Simulation summary

Q: What does r²SCAN give for MgZr4Au5 in P4/mmm?
A: The conventional cell volume is 192.9 Å³ and the number of formula units Z is 1.

Task: estimate the BEEF-vdW result for InAlGe2 in P4/mmm.
Answer: conventional cell volume 87.56 Å³ and number of formula units Z 1